Computed values

With DFT-r2SCAN, we obtain for Pb3Ba5Cl (space group C2/m, No. 12) a plasma frequency of 0.78 eV, an rms electron group velocity at EF of 2.98 ×10⁵ m/s, a ρλ of 244 ×10⁻¹⁶ Ω m², a lowest plasma frequency ωp of 0.57 eV, a maximum plasma frequency of 0.90 eV and a product of resistivity and electron mean free path along the most favourable axis of 192 ×10⁻¹⁶ Ω m².
With DFT-r2SCAN, we obtain for Al2Cu7Y3 (space group R-3m, No. 166) an imaginary dielectric function ε2 (interband only) at 3 eV of 7.0 and an imaginary dielectric function ε2 (interband only) at 5 eV of 9.2.